RbYCuBr5 in C2/c / r²SCAN+rVV10 / electric field gradient (EFG) V_zz at rubidium nuclei 4.44 ×10²¹ V/m² / quadrupole asymmetry parameter for rubidium 0.31 / Rb quadrupolar coupling magnitude 14.3 MHz / max. NQR freq. (Rb) 7.29 MHz / electric field gradient (EFG) V_zz at yttrium nuclei -1.72 ×10²¹ V/m² / quadrupole asymmetry parameter for yttrium 0.94